Simulation summary

Ca₄SmO(BO₃)₃ (Cm), (201̄) facet / DFT (r2SCAN) / γ_surf 0.78 J/m²
Ba₅Bi₂O₂ (C2/m), (001) facet, 15.5 Å slab / hybrid DFT (HSE06) / γ_surf 0.41 J/m²